{"compound": "Cr2 Mo1 Si1", "space_group": "Ama2, orthorhombic", "method": "DFT (r2SCAN)", "remark": "metallic, and in good metals electrons carry most of the heat", "bulk over shear modulus": 1.44, "longitudinal sound speed [km/s]": 7.22, "transverse sound speed [km/s]": 4.33, "mean sound speed [km/s]": 4.79, "Debye temperature [K]": 611, "minimum lattice thermal conductivity [W/(m K)]": 1.6}
{"compound": "Ba2 H1 O6 Re1", "space_group": "Cm, monoclinic", "method": "hybrid DFT (HSE06)", "computed least direct gap [eV]": 4.01, "computed band gap with spin-orbit coupling [eV]": 3.87, "computed least direct gap with spin-orbit coupling [eV]": 3.97}
{"compound": "Br6 Ni1 Rb2 Sn1", "space_group": "Fm-3m, cubic", "method": "r2SCAN+U+rVV10", "computed band gap [eV]": 1.42}
{"compound": "Bi3 Cu1 Hf2", "space_group": "P-4m2, tetragonal", "method": "DFT (r2SCAN)", "remark": "without LO-TO splitting", "top optical phonon [cm⁻¹]": 140}
{"compound": "Co2 Cr1 Mo1", "space_group": "P4/mmm, tetragonal", "method": "DFT (r2SCAN)", "mean Bader basin volume (Mo) [Å³]": 14.2, "mean Bader basin volume (Cr) [Å³]": 10.4, "mean Bader basin volume (Co) [Å³]": 12.2}
{"compound": "Ba1 O6 P1 V1", "space_group": "P2_1/c, monoclinic", "system": "holes in the valence band", "method": "HSE06 + SOC", "Seebeck coefficient at 300 K (doping 1e+18 per cm³) [μV/K]": 655, "Seebeck coefficient at 300 K (doping 1e+19 per cm³) [μV/K]": 457, "Seebeck coefficient at 300 K (doping 1e+20 per cm³) [μV/K]": 262, "Seebeck coefficient at 300 K (doping 1e+21 per cm³) [μV/K]": 91}
{"compound": "Ca4 P2 Se1", "space_group": "Fd-3m, cubic", "system": "holes in the valence band", "method": "HSE06 + SOC", "highest power factor over relaxation time (300 K) [×10¹⁰ W/(m K² s)]": 63, "highest power factor over relaxation time (600 K) [×10¹⁰ W/(m K² s)]": 69, "highest power factor over relaxation time (900 K) [×10¹⁰ W/(m K² s)]": 70}
{"compound": "monoclinic CaGa2O4", "system": "nitrogen dopant on an oxygen site (N_O), Wyck. 4e, frac. coords 0.14 0.74 0.07, defect's lowest-energy growth limit", "method": "r2SCAN with HSE06 band edges", "formation energy with Fermi level in mid gap [eV]": 2.40}
{"compound": "Mo6 Ta2 Ti1", "space_group": "P-31m, trigonal", "method": "DFT (r2SCAN)", "electrons per atom (filled shells, Ti 3d)": 2.8, "band centre from the Fermi level (filled shells, Ti 3d) [eV]": -1.55, "electrons per atom (filled shells, Ta 5d)": 3.9, "band centre from the Fermi level (filled shells, Ta 5d) [eV]": -2.30, "electrons per atom (filled shells, Mo 4d)": 5.2, "band centre from the Fermi level (filled shells, Mo 4d) [eV]": -2.37}
{"compound": "Sc1 Y1 Zn17", "space_group": "R3m, rhombohedral", "method": "DFT (r2SCAN)", "reflectance (450 nm) [%]": 65, "reflectance (550 nm) [%]": 58, "reflectance (633 nm) [%]": 58, "reflectance (650 nm) [%]": 58}
{"compound": "O13 Sb2 Se4", "space_group": "Pc, monoclinic", "method": "DFT (r2SCAN)", "electron density of states mass [m_e]": 2.0, "effective density of conduction states at 300 K [per cm³]": 7e+19, "distance to the next conduction band [eV]": 0.02, "hole mass [m_e]": 3.4, "hole density of states mass [m_e]": 6.1, "effective density of valence states at 300 K [per cm³]": 3.8e+20}
{"compound": "H2Si2O3", "space_group": "R-3", "method": "r2SCAN+rVV10", "electron mass (in the ab plane) [m_e]": 1.8, "electron mass (along c) [m_e]": 0.94}
{"compound": "LiEu2AlSi2", "space_group": "Ibam", "method": "DFT (r2SCAN)", "volume [Å³ per atom]": 22.1}
{"compound": "TaNb2Mo8", "space_group": "C2/m", "system": "+2% biaxial strain in the (001) plane, other dimensions held", "method": "DFT-PBEsol", "density of states within about 0.4 eV of the Fermi level [states/eV per atom]": 0.545, "energy relative to the unstrained cell [meV/atom]": 21.24, "mean in-plane stress, positive in tension [GPa]": 10.26}
{"compound": "alpha-SnSe", "space_group": "Pnma, orthorhombic", "system": "magnesium dopant on a tin site (Mg_Sn), at the chemical potential limit most favorable to the defect", "method": "r2SCAN+rVV10 with HSE06 band edges", "formation energy with Fermi level in mid gap [eV]": 0.92}
{"compound": "Ge1 Li1 Se2", "space_group": "P-1, triclinic", "system": "chlorine dopant on a selenium site (Cl_Se), crystallographic site 2i, (x, y, z) = (0.26, 0.66, 0.07)", "method": "r2SCAN with HSE06 band edges", "remark": "further charges may be stable", "transition level above valence band (+1/-1) [eV]": 1.32, "transition level below conduction band (+1/-1) [eV]": 0.75}
{"compound": "Ca1 Cu3 Pt2", "space_group": "P6/mmm, hexagonal", "method": "DFT (r2SCAN)", "states at Fermi level with spin-orbit coupling [per eV per atom]": 0.37, "cohesive energy with spin-orbit coupling [eV/atom]": 4.43}
{"compound": "amorphous Sb28Ge21Si6Te45", "method": "r2SCAN+rVV10", "remark": "a learned potential made the glass; this method failed its lab check; its conductivities tend to be low", "Allen-Feldman thermal conductivity (600 K) [W/(m K)]": 0.145}
{"compound": "Ca4NiCu3", "space_group": "Pmm2", "method": "DFT (r2SCAN)", "shear modulus [GPa]": 21.8, "Young's modulus [GPa]": 55.7, "Poisson ratio": 0.28, "density [g/cm³]": 3.69, "hydrostatic bulk modulus [GPa]": 41.4, "universal anisotropy index": 0.26}
{"compound": "B2 NdHg(110) on top of cubic AlSb(110)", "method": "r2SCAN+rVV10", "shortest distance across [Å]": 2.75, "interface dipole [eV]": -0.76}
{"compound": "Ba2 Bi2 Zn1", "space_group": "Cmc2_1, orthorhombic", "method": "r2SCAN+rVV10", "mean electron mass [electron masses]": 0.11}
{"compound": "Sr2Pd3ZnGe4", "space_group": "P-4m2", "method": "DFT (r2SCAN)", "mean Bader basin volume (Sr) [Å³]": 18.2, "mean Bader basin volume (Pd) [Å³]": 21.8, "mean Bader basin volume (Zn) [Å³]": 16.2, "mean Bader basin volume (Ge) [Å³]": 20.1}
{"compound": "Pt2 Rh1 Zn1", "space_group": "I-4m2, tetragonal", "method": "MS2", "density of states within about 0.2 eV of the Fermi level [states/eV per atom]": 1.214, "mean Fermi velocity [10⁵ m/s]": 2.187}
{"compound": "Al2 O9 Se3(11-22)", "space_group": "P6_3/m, hexagonal", "system": "O (out of SeO) termination above 2 O (out of 3 O), SeO, 2 Al (out of Al2SeO), SeO (out of Al2SeO), O (out of 3 O), Se (out of SeO) and 3 O, from the bulk band edges", "method": "hybrid DFT (HSE06)", "surface electron affinity [eV]": 1.54}